Calculations on Au2RhIn (I-4m2) with DFT (r2SCAN) yield a states at the Fermi level of 0.30 per eV per atom.
With DFT (r2SCAN), we obtain for CaMn4P12 (Im-3) a states at the Fermi level of 0.29 per eV per atom.
With DFT (r2SCAN), we obtain for Sc6Cu2In (Immm) a states at the Fermi level of 0.65 per eV per atom.
With DFT (r2SCAN), we obtain for Ba2SrNb5O15 (P4/mbm) a states at the Fermi level of 0.11 per eV per atom.
With DFT (r2SCAN), we obtain for CoPd12Cu3 (P4/mmm) a states at the Fermi level of 0.99 per eV per atom.
Calculations on MgAg5Sn (C2/c) with DFT (r2SCAN) yield a states at the Fermi level of 0.28 per eV per atom.
Calculations on B2 TiRu (Pm-3m) with DFT (r2SCAN) yield a states at the Fermi level of 0.23 per eV per atom.
Calculations on Sb3As (Pmm2) with r²SCAN+rVV10 yield a states at the Fermi level of 0.086 per eV per atom.
With DFT (r2SCAN), we obtain for Sc2Al3 (Fdd2) a states at the Fermi level of 0.72 per eV per atom.
With DFT (r2SCAN), we obtain for V2GaAl2 (C2/c) a states at the Fermi level of 0.43 per eV per atom.
Calculations on Ca2Ag4Al5 (Immm) with DFT (r2SCAN) yield a states at the Fermi level of 0.32 per eV per atom.
With DFT (r2SCAN), we obtain for Ti2MnCoPt2Al2 (P-4m2) a states at the Fermi level of 0.15 per eV per atom.
Calculations on BaNi4Sb2 (R-3m) with DFT (r2SCAN) yield a states at the Fermi level of 0.50 per eV per atom.
With DFT (r2SCAN), we obtain for Pd3CuAl4 (P4/mmm) a states at the Fermi level of 0.26 per eV per atom.
With DFT (r2SCAN), we obtain for Sr5CaAg6 (Immm) a states at the Fermi level of 0.83 per eV per atom.
With DFT (r2SCAN), we obtain for Cu3SiS4 (Pmn21) a states at the Fermi level of 0.63 per eV per atom.